| Formula | Symmetry | Case | Theory | Remark | Result |
|---|---|---|---|---|---|
| C$_{10}$H$_{10}$Cl$_4$I$_2$N$_2$O$_2$U | No. 12 | - | r2SCAN+rVV10 | - | quadrupole coupling size (I) 2002 MHz; highest NQR line (I) 597 MHz |
| ErPSe$_4$ | No. 2 | - | r2SCAN+rVV10 shifted to the HSE06 gap | 4f levels left out | theoretical onset above band gap 0.44 eV; onset of direct absorption at 10 per μm 3.15 eV; direct absorption at 589 nm 0.61 per μm; efficiency of an ideal solar cell 0.5 μm thick by direct absorption 15.0 % |
| Y$_2$Ti$_2$O$_7$ | No. 12 | mobile holes (h⁺) | r2SCAN with spin–orbit coupling | - | Seebeck coefficient at 600 K (doping 1e+18 per cm³) 763 μV/K; Seebeck coefficient at 600 K (doping 1e+19 per cm³) 565 μV/K; Seebeck coefficient at 600 K (doping 1e+20 per cm³) 370 μV/K; Seebeck coefficient at 600 K (doping 1e+21 per cm³) 192 μV/K |
| NaAsS2 | Pm | - | AK13 | doubtful | mean electronic relative permittivity 6.959; long-wavelength refractive index (mean over directions) 2.638 |
| crystalline AlIr on amorphous HfO2 | - | - | r2SCAN | a learned potential made the glass | work function of the parted electrode 4.545 eV; unrelaxed work of separation 2.724 J/m² |
| C$_6$H$_{12}$N$_4$O$_6$ | No. 14 | - | HSE06 | - | theoretical least direct gap 3.93 eV; theoretical band gap with spin-orbit coupling 3.93 eV |
| alpha-Fe$_6$Ga$_5$ | - | (100)-oriented surface | r2SCAN | - | surface energy 1.7 J/m² |
| CaMgSbI | No. 166 | 2D slab, 1L | r2SCAN+D3(BJ) | - | surface electron affinity 3.5 eV |
| Cm$_2$SeS | No. 166 | - | r2SCAN | - | formation energy with spin-orbit coupling -2.001 eV/atom; states at Fermi level with spin-orbit coupling 0.40 per eV per atom |
| CuMgVO$_4$ | No. 63 | mobile holes (h⁺) | r2SCAN with spin–orbit coupling | The undoped crystal's own electrons and holes change the coefficient by 10 μV/K or more up to 10¹⁸ per cm³ at 900 K, and the second set's often at heavier doping and lower temperature too. Those values hang on the gap, and on giving electrons and holes the same relaxation time. r2SCAN usually makes a gap too narrow. HSE06 gives these bands a gap of 2.62 eV | highest power factor over relaxation time (300 K) 31 ×10¹⁰ W/(m K² s); highest power factor over relaxation time (600 K) 42 ×10¹⁰ W/(m K² s); highest power factor over relaxation time (900 K) 43 ×10¹⁰ W/(m K² s) |
| Ni$_2$ZnSi | No. 225 | - | r2SCAN | - | density 7.87 g/cm³; energy above competing phases 61 meV/atom; cohesive energy 4.21 eV/atom; states at Fermi level 0.41 per eV per atom |
| Rb$_3$TlBr$_4$ | No. 139 | - | r2SCAN+rVV10 | - | hole mass (in the ab plane) 0.48 m_e; hole mass (along c) 16 m_e |
| Y$_5$Nb$_2$O$_{12}$ | No. 12 | - | r2SCAN | - | log moment slope with log volume 1.88; hydrostatic bulk modulus 161 GPa |
| BaAg8Al4 | I4/mmm | - | r2SCAN | - | colour CIELAB (L*) 84; colour CIELAB (a*) 1; colour CIELAB (b*) 2; colour CIELAB (C*) 3 |
| HfPtAl$_5$ | No. 123 | - | r2SCAN | - | unscreened plasma energy of free electrons 5.13 eV; least unscreened plasma energy over polarisations 3.75 eV; lowest plasmon 17.16 eV; plasmonic quality −ε1/ε2 at 633 nm 0.11; sunlight absorbed by an opaque piece 40 %; daylight through a 10 nm film 24 % |
| Ca$_{11}$Al$_{14}$O$_{32}$ | No. 5 | vacancy on the Al sublattice ($\mathrm{V_{Al}}$), at (0, 0.74, 0), Wyckoff 2a | r2SCAN with HSE06 band edges | further charges may be stable | zero phonon line (electron capture at charge 0) 3.09 eV; relaxation energy (electron capture at charge 0) 0.99 eV; mean phonon energy (electron capture at charge 0) 66 meV; lower bound on the Huang Rhys factor (electron capture at charge 0) 14.9; classical barrier to nonradiative capture (electron capture at charge 0) 1.12 eV; emission peak if radiative (electron capture at charge 0) 2.10 eV |
| Co$_2$N | No. 58 | - | r2SCAN+rVV10 | - | density of states within about 0.2 eV of the Fermi level 0.784 states/eV per atom |
| Rb2TeO4 | C2/m | - | r2SCAN | - | net moment 0.0 μB per atom |
| MoSi2N4 on PtSSe | - | - | r2SCAN+rVV10 | - | binding energy 17.34 meV/Å²; spacing 3.397 Å; interface dipole -0.155 eV |
| Tl3LaY2Se6 | C2/m | - | HSE06 | - | theoretical band gap 1.9 eV |
| Li2ZnSnSe4 | Pc | Al on Sn's site | r2SCAN with HSE06 band edges | - | emission width at 300 K (electron capture at charge 0) 0.47 eV |
| VRuIrAl | No. 216 | - | r2SCAN | - | sizes of spin moments (with spin-orbit coupling, V) 1.00 μB; net spin moment (with spin-orbit coupling) 1.00 μB per formula unit |
| Y$_4$Ni$_3$Pt | No. 6 | - | r2SCAN | - | states at the Fermi level 0.70 per eV per atom |
| Cr3NbS8 | R-3m | - | r2SCAN | - | resistivity times mean free path along worst axis 51.5 ×10⁻¹⁶ Ω m²; spin polarisation of current 59 % |
| KO(111) [Cmce]/Si$_2$N$_2$O(110) [Cmc2$_1$] interface | - | - | r2SCAN+rVV10 with HSE06 band edges | - | valence offset (film less substrate) 1.18 eV; conduction offset (film less substrate) -1.24 eV |
| TaAg$_2$Al$_2$Ge | No. 139 | - | HISS+SOC | - | density of states within about 0.4 eV of the Fermi level 0.274 states/eV per atom |
| Y$_3$PtAg$_2$ | No. 164 | - | r2SCAN | - | unscreened plasma energy of free electrons 4.20 eV; lowest plasmon 11.79 eV; plasmonic quality −ε1/ε2 at 633 nm 0.59; sunlight absorbed by an opaque piece 38 %; daylight through a 10 nm film 51 %; width of hyperbolic range 0.00 eV |
| Zr$_5$RuRh$_2$ | No. 55 | - | r2SCAN | - | resistivity times mean free path along worst axis 26.4 ×10⁻¹⁶ Ω m² |
| Sr$_2$Mg$_5$Zn$_5$ | No. 47 | - | r2SCAN | - | absorption of a small sphere in water (400 to 700 nm) 16 μm²/μm³; absorption of a small sphere in water (700 to 1350 nm) 4.5 μm²/μm³ |
| TiNiAuAl | F-43m | - | r2SCAN | - | colour CIELAB (L*) 71; colour CIELAB (a*) 3; colour CIELAB (b*) -7; colour CIELAB (C*) 8 |
| MgZn$_2$S$_3$ | No. 160 | - | r2SCAN | - | theoretical smallest direct gap 2.982 eV |
| MgInAlF$_6$ | No. 149 | - | r2SCAN | - | gap slope with pressure -69.2 meV/GPa; theoretical gap slope with log volume 2.90 eV; theoretical least direct gap slope with log volume 2.65 eV; hydrostatic bulk modulus 41.9 GPa |